Computed values

Li₂SeO₄ (P4₁22, No. 91) was studied in SCAN, where its unit cell volume (28 atoms) equals 269.9 Å³ and its volume per atom equals 9.640 Å³.